Simulation summary

Compound  Symmetry  Case  measured  Theory  Remark  Result
strontium rhodium oxide Sr2RhO5  Pnma  -  -  DFT-HSE06  -  calculated energy band gap 1.55 eV
cesium gold germanide Cs3AuGe4  Pmmn  -  -  DFT-r2SCAN  -  highest polar longitudinal optical phonon frequency 265 1/cm
diamond-cubic germanium  Fd-3m  indium-nitrogen pair (In_Ge–N_Ge)  -  DFT-HSE06  -  total magnetisation (charge state 0) 0 Bohr magnetons; total magnetisation (charge state -1) 1 Bohr magnetons
XA-type Fe2CoSi  -  (001)-plane biaxial strain: +1.5%  -  DFT-HSE06  doubtful: the run may have ended in a false, metastable or unconverged electronic or spin state  lowest zone-center optical phonon frequency (negative if imaginary) -501.4 1/cm
Pd3SeS5  R3  (0001)-plane biaxial strain: +2%  -  r2SCAN+D3(BJ)  -  lattice parameter a 6.333 Å; c lattice constant 13.90 Å; density 5.763 g/cm³; mean NN distance 2.422 Å; min. Se–1NN distance 2.503 Å; longest center-to-vertex distance in the Se coordination polyhedron 2.503 Å
Cu8Be15Ga8AlTe32  P-4  -  -  HSEsol  -  volume per atom 24.6 Å³ per atom
substitutional Se at the SiO2/Si(110) interface, Si site, abrupt interface model  -  1.59×10¹⁴ cm⁻²  -  DFT-HSE06  another sort of site lies lower; an idealized interface; this method failed its lab check  interfacial segregation energy (Si bulk reference) -1.33 eV; dopant-induced potential step at the SiO2/Si interface (positive when SiO2 bands rise relative to Si) 0.00 eV
Cu2Pt(NH3)2(CN)6  P-3m1  -  -  r2SCAN+rVV10  -  ab-plane effective electron mass 6.8 mₑ; c-axis electron effective mass 6.9 mₑ
Ti2RhPt9  P4/mmm  -  -  DFT-r2SCAN  -  number of 3d electrons per titanium atom in filled states 2.7; centroid of the occupied Ti 3d PDOS (EF = 0) -3.12 eV; number of 4d electrons per rhodium atom in filled states 8.3; centroid of the occupied Rh 4d PDOS (EF = 0) -2.18 eV; number of 5d electrons per platinum atom in filled states 8.9; centroid of the occupied Pt 5d PDOS (EF = 0) -3.80 eV
nitrogen(IV) oxide  P21  -  -  rev-vdW-DF2  -  formation enthalpy -0.20 eV/atom
orthorhombic ZnGeN2  Pna21  -  band gap 3.3 eV (orthorhombic)  evGW0 from r2SCAN  -  minimum vertical QP gap in eigenvalue-only self-consistent GW with fixed W (evGW0) 3.66 eV
hafnium titanium arsenide Hf3TiAs4  P3m1  -  -  DFT-r2SCAN  -  electronic DOS at the Fermi energy 0.34 per eV per atom
melilite-type Dy2Be2GeO7  -  -  -  r2SCAN shifted to the HSE06 gap  4f levels left out  lowest photon energy with direct absorption coefficient α_dir ≥ 1 μm⁻¹ 6.36 eV; calculated energy difference ΔE (absorption onset minus band gap) 0.01 eV; lowest photon energy with direct absorption coefficient α_dir ≥ 10 μm⁻¹ 7.17 eV; direct absorption coefficient at 589 nm 0.00 per μm; ideal solar conversion efficiency of a 0.5 micron thick PV cell without phonon-assisted absorption 0.0 %
Ca2ZrF8  I-42m  -  -  DFT-r2SCAN  -  modulus of the zirconium nuclear quadrupole coupling e²Qq/h 37.8 MHz; highest nuclear quadrupole resonance frequency of zirconium 11.3 MHz
CmIO5  C2/c  -  -  DFT-r2SCAN  -  mean net Bader charge per curium atom 2.27 e; mean atoms-in-molecules (AIM) charge on I 3.66 e; mean atoms-in-molecules (AIM) charge on O -1.19 e
Cu3MoO5(SO4)  Pnma  -  -  DFT-r2SCAN  -  calculated lowest direct bandgap 1.13 eV
BaMgAg2Al  I-4m2  -  -  AM05  -  N(E) within ~0.2 eV of EF 0.562 states/eV per atom
scandium cobalt iridium arsenide Sc16Co24Ir7As  C2/m  -  -  DFT-r2SCAN  -  magnetic moment 0.00 Bohr magnetons per atom
D022 VAl3  I4/mmm  +0.5% biaxial strain in the (110) plane  -  DFT (LDA)  -  lowest zone-center optical phonon frequency (negative if imaginary) 220.3 1/cm
La-Pd-In compound La3Pd2In9  Immm  -  -  DFT-r2SCAN  -  mean atoms-in-molecules (AIM) charge on La 1.40 e; mean atoms-in-molecules (AIM) charge on Pd -0.85 e; mean atoms-in-molecules (AIM) charge on In -0.28 e
1T-Gd2CCl2  P-3m1  at 600 K  -  r2SCAN+rVV10  -  phonon thermal conductivity along the a axis 4.0 W/(m K); κ_lat (b axis) 4.0 W/(m K); lattice thermal conductivity along the c axis 0.73 W/(m K)
Ca-Au-Ga compound Ca2Au2Ga3  C2/m  -  -  DFT-r2SCAN  -  mean atoms-in-molecules (AIM) charge on Ca 1.39 e; mean atoms-in-molecules (AIM) charge on Au -1.27 e; mean atoms-in-molecules (AIM) charge on Ga -0.08 e
LuCrO4Cl  C2/m  -  -  r2SCAN shifted to the HSE06 gap  -  n∞ 2.15; high-frequency dielectric constant 4.61; real part of the complex refractive index at 589 nm 2.27; static electronic birefringence 0.176; birefringence Δn at 589 nm 0.205; lowest photon energy with direct absorption coefficient α_dir ≥ 1 μm⁻¹ 2.93 eV
CaPdP2O6  R3  -  -  DFT-PBEsol  doubtful  direction-averaged optical dielectric constant 3.348; zero-frequency electronic refractive index (directional average) 1.830
K(O2)4  P1  -  -  DFT-HSE06  -  max. abs. magnetic moment per O atom (within atomic spheres) 0.55 Bohr magnetons
Ca4GeP4  P42/nmc  aluminum at the germanium position (Al_Ge), at the allowed chemical potentials that minimize its formation energy  -  r2SCAN with HSE06 band edges  further charges may be stable  defect formation energy at mid-gap 0.58 eV
Ti-Fe-Al compound TiFeAl  Cmcm  -  -  DFT-PBEsol  -  density 5.32 g/cm³; E_compound − E_competing phases 99 meV/atom; density of states at the Fermi level 0.93 per eV per atom
Pt-Au-Al compound PtAuAl4  P4/mmm  -  -  PBEsol+SOC  -  electrical resistivity along the a axis at room temperature 7.6 μΩ-cm; ρ (I ∥ c) at room temperature 8.6 μΩ-cm
Rb2HfGe3O9  P63/m  -  -  DFT-r2SCAN  -  valence-band separation Ev1 − Ev2 0.00 eV
Y4Co3Ni  Cc  -  -  DFT-r2SCAN  -  E(lowest non-altermagnetic order) − E(lowest altermagnetic order) 0.0 meV per magnetic atom
trigonal Bi2Ge2Te5  -  -  -  r2SCAN+rVV10  -  density of states at the Fermi level with spin-orbit coupling 0.05 per eV per atom
Ba-Cu-In compound Ba2Cu2In  C2/c  -  -  DFT-r2SCAN  -  C_abs/V of a small sphere in water (400–700 nm) 29 μm²/μm³; C_abs/V of a small sphere in water (700–1350 nm) 4.8 μm²/μm³